DFT results

| Compound | Symmetry | Method | Remark | Volume of the conventional unit cell [Å³] | Number of atoms in the cell |
|---|---|---|---|---|---|
| orthorhombic La<sub>4</sub>Rh<sub>3</sub>Si | Pmm2 | DFT-r2SCAN | - | 195.2 | 8 |
| bct Sn | I4/mmm | SevenNet-l3i5 (machine-learned potential) | doubtful: it relaxed to a cell whose proportions differ from the given one's by over 8% | 56.01 | 2 |